Simulation summary

According to PBEsol, Cs2SF4Cl2 in I4/m has a unit cell volume of 492.4 Å³, a number of atoms in the cell of 18 and a volume per atom of 27.36 Å³. At the MS2 level, AuIn2 in Fm-3m shows a unit cell volume (Z = 4) of 279.5 Å³. According to PET-MAD-S 1.6 (machine-learned potential), PbBe4SSe4 in I-4m2 has a unit cell volume (Z = 2) of 395.8 Å³. According to PBE, ZrSiC2 in P6_3mc has a unit cell volume of 107.9 Å³, a number of atoms in the cell of 8 and a volume per atom of 13.48 Å³. According to PBE, CuAu-ordered In0.5Ga0.5Sb has a unit cell volume (4 atoms) of 132.8 Å³. According to vdW-DF-cx, ordered Hg0.75Zn0.25Se in I-42m has a unit cell volume of 434.7 Å³ and a number of atoms in the cell of 16. According to PBE, CoVO4 in Cmmm has a unit cell volume of 111.8 Å³ and a number of atoms in the cell of 12. At the EAM (force field) level, Fe2Co2Ni5Au3 in Cm shows a unit cell volume (Z = 2) of 301.3 Å³. At the HSE06+D3 level, Bi2CuCoO6 in P2_1/c shows a unit cell volume of 485.2 Å³ and a number of formula units Z of 4. According to r2SCAN+SOC, ZrNbP in I4/mmm has a unit cell volume (12 atoms) of 207.6 Å³. According to r2SCAN, VSiO3 in C2/c has a unit cell volume (Z = 8) of 416.8 Å³. At the r2SCAN level, Li4Ca7LaNi4N8 in P-4 shows a unit cell volume (24 atoms) of 367.7 Å³.